Calculated properties

1. mitrofanovite Pt3Te4 in R-3m, Te migration by the vacancy mechanism, path: the easiest that leads in all three directions: r²SCAN+rVV10 on a learned potential's paths migration barrier in all three directions 2.77 eV
2. BaHfSi3O9 in P-6c2, no. 188, vacancy-mediated Ba self-diffusion, ion charge: 2, path: the easiest that leads in all three directions: r²SCAN on a learned potential's paths migration barrier in all three directions 2.97 eV
3. Ba3In2O6 in I4/mmm, no. 139, vacancy-mediated O self-diffusion, ion charge: -2, path: the easiest that leads in all three directions: r²SCAN on a learned potential's paths migration barrier in all three directions 2.68 eV
4. Sc2AsSe in P63/mmc, no. 194, migration of the Se interstitial, path: the easiest that leads in all three directions: r²SCAN on a learned potential's paths migration barrier in all three directions 1.38 eV